Simulation summary

When NaGeBO$_4$ (space group I$\bar{4}$, tetragonal) is calculated with DD-RSH-CAM with spin-orbit coupling, the theoretical excess of the least direct gap over the band gap by DD-RSH-CAM is 0.33 eV.